{"compound": "Cmcm Ta3N5(110) on Pnma BaI2(100)", "method": "r2SCAN+rVV10 with HSE06 band edges", "valence-band edge of the film above that of the substrate [eV]": 0.79, "conduction-band edge of the film above that of the substrate [eV]": -0.87}
{"compound": "cubic ReRuFeAl", "space_group": "#216", "method": "GGA-PBEsol", "single-crystal elastic constant C12 [GPa]": 255.6, "single-crystal elastic constant C44 [GPa]": 115.9, "largest local magnetic moment (spin contribution) [Bohr magnetons]": 1.465, "Poisson's ratio νH in the Hill approximation": 0.415}
{"compound": "tetragonal Cr2NiB2", "space_group": "#127", "method": "r²SCAN", "NN B–B separation [angstrom]": 1.76, "closest Ni–B contact distance [angstrom]": 2.14, "closest Cr–B contact distance [angstrom]": 2.23}
{"compound": "LiZn2V3O8", "space_group": "C2/c", "method": "r2SCAN+U", "Zn 3d PDOS per atom integrated over occupied states": 9.9, "occupied Zn 3d band center relative to the valence band maximum [eV]": -5.76, "V 3d PDOS per atom integrated over occupied states": 3.0, "occupied V 3d band center relative to the valence band maximum [eV]": -3.32, "O 2p PDOS per atom integrated over occupied states": 5.1, "occupied O 2p band center relative to the valence band maximum [eV]": -4.19}